Calculated properties

We ran hybrid DFT (HSE06) on the (110) surface of InGaSb2 [I-42d] (11.2 Å film) and found that its VBM depth below vacuum is 4.9 eV.

We ran hybrid DFT (HSE06) on the NbP2S8(101) surface [P-4n2, no. 118] (top layer 2 S, then S, S, S, P (out of PS) and S, from the bulk band edges) and found that its VBM depth below vacuum is 6.6 eV.

When the (100) surface of Ba2Y3Si2O8F5 [Pba2] (ending in F over O, from the bulk band edges) is calculated with hybrid DFT (HSE06), the VBM depth below vacuum is 7.5 eV.

We ran hybrid DFT (HSE06) on the BeMgTe2(101) surface [I-42d, no. 122] (top layer a half layer of Te, then Be, from the bulk band edges) and found that its VBM depth below vacuum is 6.7 eV.

When the ordered Ge0.75Si0.25(101) surface [P-4m2, no. 115] (top layer 2 Ge, then GeSi, from the bulk band edges) is calculated with DFT (r2SCAN), the VBM depth below vacuum is 4.9 eV.

We ran optB88-vdW on the Ge6SiC(010) surface [Cm, no. 8] (9.4 Å film) and found that its VBM depth below vacuum is 4.3 eV.

We ran DFT (r2SCAN) on the SrAs2O6(11-20) surface [P-31m, no. 162] (top layer 2 O, then O, from the bulk band edges) and found that its VBM depth below vacuum is 8.0 eV.

When the MoTiCrO6(210) surface [P4_2nm, no. 102] (top layer 3 O, then 3 O, CrTiMo and 3 O, from the bulk band edges) is calculated with r2SCAN+U, the VBM depth below vacuum is 6.6 eV.

We ran DFT (r2SCAN) on the antiperovskite Na3OCl(210) surface (top layer NaCl, then Na2O, from the bulk band edges) and found that its VBM depth below vacuum is 4.5 eV.

We ran r2SCAN+U on the orthorhombic Ni3As2O8(131) surface and found that its VBM depth below vacuum is 6.9 eV.

We ran r2SCAN+rVV10 on the BiZnSr2N(100) surface [P2_1/m, no. 11] (top layer N, then 2 Sr, from the bulk band edges) and found that its VBM depth below vacuum is 2.0 eV.

When the ordered Mg0.25Zn0.75O(010) surface [Pmn2_1, no. 31] (top layer Zn2O2, then MgZnO2, from the bulk band edges) is calculated with hybrid DFT (HSE06), the VBM depth below vacuum is 7.2 eV.